Formula  Symmetry  Case  Theory  Remark  CBM depth below vacuum [eV]
Rb2PdC2  P-3m1  (21-30) surface, ending in Rb over PdC2, from the bulk band edges  HSE06  -  1.06
Gd3La5O12  P1, No. 1  (001) slab, top layer LaO2, then O and 2 La, from the bulk band edges  HSE06  -  -0.21
MgCaGe  Pnma, No. 62  (100) slab, thickness t = 14.8 Å  HSE03+SOC  -  1.85
Ag2InGaTe2Se2  C2  (110) surface, ending in Se over In, from the bulk band edges  r²SCAN+rVV10  -  4.86
TaCsB2O6  Pmn2_1, No. 31  (100) slab, top layer O, then O and B, from the bulk band edges  r2SCAN  -  4.05
CaB2O(OH)6·2H2O  P-1, No. 2  (001) slab, top layer H, then OH, from the bulk band edges  r²SCAN+rVV10  -  0.50
C10H8CdClN3O2  P-1  (100) surface, ending in half a plane of H over H, from the bulk band edges  r²SCAN+rVV10  -  2.52
Cu2CdSiS4  I-42m  (105) surface, ending in S over Cu, Si, S and S, from the bulk band edges  r2SCAN  -  3.86
CsTbP4O12  P21  (100) surface, ending in O over O and P, from the bulk band edges  r2SCAN  4f levels left out  2.40
cubic perovskite AlLaO3  -  (210) slab, top layer half a plane of LaO, then AlO2, from the bulk band edges  r2SCAN  -  1.52
TeO2  Ima2, No. 46  (100) slab, thickness t = 10.4 Å  HSE06  doubtful: the cells may differ in a second way, such as a distortion that only some of them made, so their differences needn't come from the stated change  3.82
ordered Mg0.25Zn0.75F2  Cm, No. 8  (100) slab, top layer F, then Zn and 2 F, from the bulk band edges  HSE06  -  3.04